First-principles data

formula; symmetry; system; theory; remark; result; measured
CaCu5-type YCu5; P6/mmm, hexagonal; (10-11)-oriented surface, terminated by YCu2 over Cu and, on the other side, terminated by Cu over Cu and Cu; DFT-r2SCAN; -; "γ_avg 1.64 J/m2; average tensile surface stress (τ_11 + τ_22)/2 1.2 N/m"; -
ScTiN2 (scandium titanium nitride); Fd-3m, cubic; -; DFT-r2SCAN; -; "elastic shear modulus 194 GPa; E-modulus 465 GPa"; -
CaPdAs (calcium palladium arsenide); P63/mmc, hexagonal; -; DFT-r2SCAN; -; formation energy -1.05 eV per atom; -
KSb(CO3)2; C2/c, monoclinic; -; DFT-r2SCAN; -; "calculated E_g^dir 4.89 eV; calculated SOC-corrected band gap 4.82 eV"; -
body-centered cubic Ar; -; at 2 GPa; r2SCAN+D3(BJ); -; calculated bandgap energy 9.91 eV; Ar (solid) at ambient pressure: band gap = 14.2 eV (direct)
Cs3TiCl6 (cesium titanium chloride); C2/c, monoclinic; -; r2SCAN+U+rVV10; -; "elastic shear modulus 8.4 GPa; E-modulus 22.1 GPa; negative ratio of transverse to axial strain 0.31; mass density 3.41 g/cm^3; bulk modulus 19.4 GPa; A^U 0.17"; -
Ag8MgZn15Ga8S32; I-4, tetragonal; -; r2SCANh; -; net magnetic moment μ 0.00 μ_B/atom; -
U2O2Se; P-3m1, trigonal; -; DFT-r2SCAN; -; "minimum uranium–oxygen bond distance d_min 2.33 angstrom; minimum uranium–selenium bond distance d_min 3.04 angstrom"; -
CaB5O8(OH)·H2O; P21/c; Cl on O's site, site 4e at 0.47 0.59 0.74, in the growth that favours it most; r2SCAN+rVV10 with HSE06 band edges; -; formation energy ΔE_f with the Fermi level at the center of the bandgap 2.46 eV; -
Ti4VCo2B12 (titanium vanadium cobalt boride); Immm, orthorhombic; -; DFT-r2SCAN; -; net magnetic moment μ 0.00 μ_B/atom; -
CoAuGe2 (cobalt gold germanide); R-3m, rhombohedral; -; r2SCAN with spin–orbit coupling; -; "magneto-crystalline anisotropy energy density K_MCA -2.36 MJ/m³; anisotropy energy E_ani -0.95 meV per magnetic atom"; -
tetragonal SrCuO2; -; -0.8% biaxial strain in the (001) plane; DFT-HSE06; -; "N(E) within ~0.2 eV of E_F 0.137 states/eV per atom; elastic strain energy 1.959 meV per atom; mean in-plane stress (negative in compression) -3.020 GPa"; -
CuAl2O4 (copper aluminum oxide); I41/amd, tetragonal; -; DFT-r2SCAN; -; "stiffness matrix element C11 362 GPa; stiffness matrix element C12 145 GPa; stiffness matrix element C13 156 GPa; stiffness matrix element C33 238 GPa; stiffness matrix element C44 100 GPa; stiffness matrix element C66 90.9 GPa"; -
monoclinic NdAl3(BO3)4; C2/c, monoclinic; -; DFT-r2SCAN; -; "minimum boron–oxygen bond distance d_min 1.36 angstrom; minimum aluminum–oxygen bond distance d_min 1.84 angstrom; minimum neodymium–oxygen bond distance d_min 2.37 angstrom"; -
Ta4C (tantalum carbide); I41/amd, tetragonal; on the lattice of V4C; DFT-r2SCAN; -; calculated bandgap energy 0.00 eV; -
8H-SiC; -; B at the C position, site 2b at 1/3 2/3 0.22; DFT-HSE06; -; "zero-phonon line (ZPL) for electron capture at q = 0 1.92 eV; Franck–Condon shift for electron capture at charge 0 0.49 eV; average phonon energy for electron capture in charge state 0 91 meV; lower bound on the Huang–Rhys factor S for electron capture in charge state 0 5.3; classical electron capture barrier ΔE_b (initial charge 0) 1.05 eV; PL peak position for radiative electron capture by the 0 charge state 1.43 eV"; -
Sc8Ru2In; Imm2; -; DFT-r2SCAN; -; "5p-projected electron count per In site in the occupied bands 3.0; occupied In 5p band center relative to the Fermi level -2.13 eV"; -
β-Ga2Se3; Cc, monoclinic; Zn at the Ga position, site 4a at 0 0.09 0; r2SCAN with HSE06 band edges; further charges may be stable; "no. of unpaired e⁻ (charge 0) 1; no. of unpaired e⁻ (charge -1) 0.00"; -
C15H9ClN4O; P-1, triclinic; -; r2SCAN+rVV10 shifted to the HSE06 gap; -; "refractive index at 589 nm for light polarized at 25° to b 1.51; principal refractive index at 589 nm (24° from a) 2.09; n(589 nm) at 42° from c 2.80"; -
ordered AuBr1.5Cl0.5; Pm, monoclinic; -; DFT (LDA); doubtful: it relaxed to a cell whose proportions differ from the given one's by over 8%; N(E) within ~0.2 eV of E_F 0.645 states/eV per atom; -
AuBiTe; C2/c; -; DFT-PBEsol; doubtful: it relaxed to a cell whose proportions differ from the given one's by over 8%; mean atomic volume 27.1 A^3/atom; -
AlCrSbO6; P42nm, tetragonal; -; r2SCAN+U and HSE06; signs depend on the cell's orientation; "piezoelectric constant e15 0.07 C/m2; piezoelectric constant e31 -0.03 C/m2; piezoelectric constant e33 0.10 C/m2"; -
W2RhCo intermetallic; I4/mmm, tetragonal; -; DFT-PBEsol; -; "lowest zone-center optical phonon frequency (negative if imaginary) 139.5 cm^-1; phonon-limited in-plane resistivity ρ_ab at 300 K 7.465 micro-ohm cm; ρ_c (phonon-limited, 300 K) 7.856 micro-ohm cm; electron-phonon coupling constant λ 0.306; mean free path of electrons at 300 K 11.62 nm"; -
Zn4TeSe3; R3m; electrons; r2SCAN with spin–orbit coupling; -; "S (600 K, doping 1e+18 cm⁻³) -323 μV K⁻¹; S (600 K, doping 1e+19 cm⁻³) -146 μV K⁻¹; S (600 K, doping 1e+20 cm⁻³) -46 μV K⁻¹"; -